Calculated properties

Crystal; Symmetry; System; Functional; Remark; Result
V3GaO6; R3; -; DFT-LDA; -; "density of states within about 0.2 eV of the Fermi level 0.861 states/eV per atom; spin polarisation near the Fermi level 82.54 %; largest spin moment on one atom 1.881 μB"
Pd₅Pt₂; C2/m; -; r2SCAN meta-GGA; -; theoretical band gap 0.00 eV
Hf2Si; I4/mcm; -; r2SCAN, from the Fermi surface; -; mean plasma frequency 3.60 eV
wolframite-type MgWO₄; -; native Mg interstitial (Mgᵢ), Δμ at the growth limit of lowest defect ΔHf; r2SCAN with HSE06 band edges; further charges may be stable; formation energy with Fermi level in mid gap -0.60 eV
Ba₂CaAl₂P₄; C2/m; Ca vacancy (V_Ca); r2SCAN+rVV10 with HSE06 band edges; further charges may be stable; "zero phonon line (electron capture at charge +2) 0.55 eV; relaxation energy (electron capture at charge +2) 0.77 eV; mean phonon energy (electron capture at charge +2) 12 meV; lower bound on the Huang Rhys factor (electron capture at charge +2) 63.8; classical barrier to nonradiative capture (electron capture at charge +2) 0.02 eV"
Ruddlesden-Popper Ca₃Ti₂O₇; -; Li incorporated on the Ca sublattice (Li_Ca), Wyckoff 8b, (x, y, z) = (0.19, 0.24, 0.08); HSE06 hybrid DFT; -; "transition level above valence band (+1/-1) 1.18 eV; transition level below conduction band (+1/-1) 2.88 eV"
Sc₂TiIr₃; Cmmm; -; r2SCAN meta-GGA; -; "field gradient Vzz (Sc) -1.19 ×10²¹ V/m²; field gradient's asymmetry (Sc) 0.74; quadrupole coupling size (Sc) 6.34 MHz; highest NQR line (Sc) 1.28 MHz; field gradient Vzz (Ti) -1.36 ×10²¹ V/m²; field gradient's asymmetry (Ti) 0.77"
hafnon (HfSiO₄); -; Ti incorporated on the Hf sublattice next to Al incorporated on the Si sublattice (Ti_Hf–Al_Si); PBE0; -; "binding energy (positive if they attract) (Al_Si(+1) + Ti_Hf(+1) → Al_Si–Ti_Hf(+2)) 0.35 eV; binding energy (positive if they attract) (Al_Si(+1) + Ti_Hf(0) → Al_Si–Ti_Hf(+1)) 0.35 eV; binding energy (positive if they attract) (Al_Si(0) + Ti_Hf(0) → Al_Si–Ti_Hf(0)) 0.25 eV; binding energy (positive if they attract) (Al_Si(-1) + Ti_Hf(0) → Al_Si–Ti_Hf(-1)) 0.19 eV; binding energy (positive if they attract) (Al_Si(-1) + Ti_Hf(-1) → Al_Si–Ti_Hf(-2)) -0.35 eV; binding energy (positive if they attract) (Al_Si(-1) + Ti_Hf(-2) → Al_Si–Ti_Hf(-3)) -0.76 eV"